crystal & space group & system & theory & percentage of magnetic-ion-derived states at the poorer edge of the DMFT gap Eg, reported as 0 if Eg is zero or set by a wide band [%] & electronic heat capacity coefficient by DMFT [mJ/(mol K²)] \\
\hline
orthorhombic InFe₂Zr₂ & Cmmm & double counting: fixed, bands: r2scan, kelvin: 600 & r2SCAN+DMFT at 600 K with a fixed double counting & 0.00 & 16.5 \\
Ni3S4 & Fd-3m & double counting: fixed, kelvin: 600 & PBEsol+DMFT at 600 K with a fixed double counting & 0.00 & 14.7 \\
Fe3Co2Al8 & I-43m & double counting: fixed, bands: pbesol, kelvin: 600 & PBEsol+DMFT at 600 K with a fixed double counting & 0.00 & 107 \\
tetragonal GaMn₄Ti₅ & P4/mmm & double counting: fixed, bands: pbesol, kelvin: 600 & PBEsol+DMFT at 600 K with a fixed double counting & 0.00 & 23 \\
tetragonal V₈N & P4₂/mnm & - & r2SCAN+DMFT at 600 K with a fixed double counting & 0.00 & 25.11 \\
Ti7Si & Im-3m & double counting: fixed, bands: pbesol, kelvin: 600 & PBEsol+DMFT at 600 K with a fixed double counting & 0.00 & 44.0 \\
V3Mn3C & Fd-3m & double counting: fixed, bands: r2scan, kelvin: 600 & r2SCAN+DMFT at 600 K with a fixed double counting & 0.00 & 32.9 \\
tetragonal NiHgLi₄O₃ & P4/mmm & double counting: following, bands: pbesol, kelvin: 600 & PBEsol+DMFT at 600 K & 0.00 & 1.8 \\
tetragonal titanium diantimonide (TiSb2) & I4/mcm & - & PBEsol+DMFT at 600 K with a fixed double counting & 0.00 & 1.92 \\
MgTi & Cmme & - & r2SCAN+DMFT at 600 K with a fixed double counting & 0.00 & 2.64 \\
trigonal InNbHfC & P-3m1 & - & r2SCAN+DMFT at 600 K with a fixed double counting & 0.00 & 2.496 \\
orthorhombic TiYB₄ & Pbam & double counting: fixed, bands: r2scan, kelvin: 600 & r2SCAN+DMFT at 600 K with a fixed double counting & 0.00 & 7.44 \\
rhombohedral AlMn₄Ti₄ & R-3 & double counting: fixed, bands: pbesol, kelvin: 600 & PBEsol+DMFT at 600 K with a fixed double counting & 0.00 & 80.1 \\
tetragonal NiVY & P4/nmm & double counting: fixed, bands: pbesol, kelvin: 600 & PBEsol+DMFT at 600 K with a fixed double counting & 0.00 & 14.7 \\
hexagonal GaFe₃Ti₃Si₂ & P-62m & double counting: fixed, bands: pbesol, kelvin: 600 & PBEsol+DMFT at 600 K with a fixed double counting & 0.00 & 59.4 \\
tetragonal NbScSi & P4/nmm & - & r2SCAN+DMFT at 600 K with a fixed double counting & 0.00 & 8.55 \\
Ti3Fe3GaGe2 & P-62m & double counting: fixed, bands: pbesol, kelvin: 600 & PBEsol+DMFT at 600 K with a fixed double counting & 0.00 & 52.2 \\
monoclinic Pt₃Ni₂ & C2/m & double counting: fixed, bands: pbesol, kelvin: 600 & PBEsol+DMFT at 600 K with a fixed double counting & 0.00 & 33.5 \\
cubic Fe₂VTi₃C & Fd-3m & double counting: fixed, bands: pbesol, kelvin: 600 & PBEsol+DMFT at 600 K with a fixed double counting & 0.00 & 21.7 \\
orthorhombic Co₂Sc₆Ge & Immm & - & PBEsol+DMFT at 600 K with a fixed double counting & 0.00 & 10.89 \\
monoclinic NiFeY₆ & P2₁/m & double counting: fixed, bands: r2scan, kelvin: 600 & r2SCAN+DMFT at 600 K with a fixed double counting & 0.00 & 20.8 \\
cubic In₂Nb₃C & P4₁32 & - & PBEsol+DMFT at 600 K with a fixed double counting & 0.00 & 4.56 \\
hexagonal Ti₃C₂S & P6₃/mmc & - & PBEsol+DMFT at 600 K with a fixed double counting & 0.00 & 3.72 \\
ThOs2Ge2 & I4/mmm & - & r2SCAN+DMFT at 600 K with a fixed double counting & 0.00 & 5.10 \\